With DFT-PBEsol, we obtain for Cd1 Hg5 Se3 Te3 in P3m1, No. 156 a unit-cell volume of 379.2 Å³, a number of formula units Z of 1 and a volume per atom of 31.60 Å³.

With DFT (LDA), we obtain for wurtz-stannite Li2CdGeO4 a conventional cell volume (16 atoms) of 180.2 Å³.

Calculations on Ca1 F6 Re1 in R-3, No. 148 with DFT-r2SCAN yield a unit-cell volume (hexagonal axes) of 396.0 Å³, a number of atoms in the cell of 24 and a volume per atom of 16.50 Å³.

With DFT-PBE, we obtain for Cr1 O8 Ta3 in Immm, No. 71 a cell volume V (Z = 2) of 277.7 Å³.

With DFT-PBEsol, we obtain for CrRu3Al2 in Cmmm a unit-cell volume of 155.2 Å³ and a number of formula units Z of 2.

With HSE06+D3, we obtain for As2OS2 in P21/c a volume of the conventional unit cell of 464.8 Å³ and a number of formula units Z of 4.

With r2SCANh, we obtain for Magnéli phase V5O9 a unit cell volume of 281.7 Å³, a number of atoms in the cell of 28 and a volume per atom of 10.06 Å³.

Calculations on Nb1 O6 Pb2 Sc1 in Amm2, No. 38 with DFT-PBEsol yield a conventional cell volume of 274.1 Å³ and a number of formula units Z of 2.